Simulation summary

We ran r2SCAN meta-GGA on KNpO4Sr [I4mm] and found that its formation energy is -3.0 eV per atom.
When intermetallic Ca$_2$LaPd$_9$ [#166] is calculated with r2SCAN meta-GGA, the electrons per atom (filled shells, La 5d) is 1.9, the band centre from the Fermi level (filled shells, La 5d) is -2.72 eV, the electrons per atom (filled shells, La 4f) is 0.2, the band centre from the Fermi level (filled shells, La 4f) is -2.11 eV, the electrons per atom (filled shells, Pd 4d) is 9.4 and the band centre from the Fermi level (filled shells, Pd 4d) is -2.65 eV.
When intermetallic Y$_{12}$Fe$_6$In [#204] is calculated with r2SCAN meta-GGA, the mean Bader basin volume (Y) is 20.9 Å³, the mean Bader basin volume (Fe) is 28.1 Å³ and the mean Bader basin volume (In) is 47.8 Å³.
When a SrF$_2$(111) (Fm$\bar{3}$m)/MoTe$_2$(0001) (P6$_3$/mmc) junction is calculated with r²SCAN+rVV10, the work of separation is 0.255 J/m², the shortest distance across is 3.16 Å and the interface dipole is -0.159 eV.
When the Ba$_3$Sb$_2$O$_8$(01$\bar{1}$5) surface [#166] is calculated with r2SCAN meta-GGA, the surface energy is 0.6 J/m².
We ran PET-MAD-S 1.6+D3(BJ) (machine-learned potential) on LaFBr2 [P63/mmc] (-0.75% uniaxial strain along [11-20]) and found that its lowest optical phonon at the zone centre (negative if imaginary) is 19.14 cm⁻¹.
When HfNbNi14 [P4/mmm] is calculated with r2SCAN meta-GGA, the electrons per atom (filled shells, Hf 5d) is 3.3, the band centre from the Fermi level (filled shells, Hf 5d) is -3.38 eV, the electrons per atom (filled shells, Nb 4d) is 4.4, the band centre from the Fermi level (filled shells, Nb 4d) is -3.46 eV, the electrons per atom (filled shells, Ni 3d) is 8.8 and the band centre from the Fermi level (filled shells, Ni 3d) is -2.21 eV.
When Si on P's site in skutterudite IrP3 [Im-3] is calculated with r²SCAN with HSE06 band edges, the transition level above valence band (0/-1) is 0.01 eV and the transition level below conduction band (0/-1) is 0.71 eV.